First-principles data

With r²SCAN, we obtain for BaLaAg2 (P21/m) a resistivity–mean free path product along the worst axis of 29.0 ×10⁻¹⁶ Ω m².
Calculations on ordered Mg0.5Hg0.5Se (P4/mmm) with MS2 (remark: doubtful: it includes the strain energy of another functional's geometry) yield an excess enthalpy over a mechanical mixture of Fm-3m MgSe and Fm-3m HgSe of 23.89 meV per atom.